First-principles data

HSE06 hybrid DFT run on wurtzite aluminium nitride (space group P6_3mc), Ti_{Al}-C_{N} (remark: C_N–Ti_Al(+4) may not be converged; shallow levels aren't counted) finished: highest stable charge state = 4 e
HSE06 hybrid DFT run on monoclinic HfO2 (space group P21/c), Al on Hf's site next to Nb on Hf's site (remark: shallow levels aren't counted) finished: highest stable charge state = 1 e, q_min (most negative stable charge) = -2 e
HSE06 hybrid DFT run on 2H-WS2 (space group P63/mmc), Ti on W's site (remark: shallow levels aren't counted) finished: highest stable charge state = 0 e, q_min (most negative stable charge) = -2 e
HSE06 hybrid DFT run on diamond-cubic germanium, F_{i}-S_{Ge} (remark: shallow levels aren't counted) finished: highest stable charge state = 1 e, q_min (most negative stable charge) = -1 e